First-principles data

r2SCAN+U fit to orders gives Li2V3O5 (P42/m) (transition: Néel) a MFA antiferromagnetic transition temperature T_N by energy-mapping analysis of 810 K, a θCW (fit to energies of magnetic configurations) of -773 K, a magnon bandwidth from energy mapping of 215 meV and a spin-wave velocity (total-energy mapping) of 50.7 km s⁻¹.